Computed values

amorphous SiO2/largely crystalline HfO2 with an oxide layer of 50% In and 50% La, at 10.9×10¹⁴ cations/cm² by r²SCAN (remark: a learned potential made the glass; this method failed its lab check) → threshold shift -0.712 V, added thickness 3.984 Å, energy per cation from its crystalline oxide -0.091 eV
amorphous SiO2/largely crystalline HfO2 with an oxide layer of 75% Pa and 25% Nb by r²SCAN (remark: a learned potential made the glass) → threshold shift -0.155 V, added thickness 3.311 Å, energy per cation from its crystalline oxide 0.109 eV
a-SiO2/largely crystalline HfO2 stack with a dipole layer of 50% B/50% Pa oxide, 3.6×10¹⁴ cations cm⁻² by r²SCAN (remark: a learned potential made the glass; this method failed its lab check) → threshold shift -0.231 V, added thickness 1.426 Å, energy per cation from its crystalline oxide 0.274 eV
amorphous SiO2/largely crystalline HfO2 with an oxide layer of 50% Ba and 50% Yb by r²SCAN (remark: a learned potential made the glass) → threshold shift -0.922 V, added thickness 2.783 Å, energy per cation from its crystalline oxide -0.804 eV
SiO2(amorphous)/HfO2(largely crystalline) with a layer of GeO_x by r²SCAN (remark: a learned potential made the glass) → threshold shift 0.011 V, added thickness 2.735 Å, energy per cation from its crystalline oxide 0.409 eV
amorphous SiO2/largely crystalline HfO2 with an oxide layer whose cations are 75% Zr and 25% Pr by r²SCAN (remark: a learned potential made the glass) → threshold shift -0.261 V, added thickness 2.646 Å, energy per cation from its crystalline oxide 0.131 eV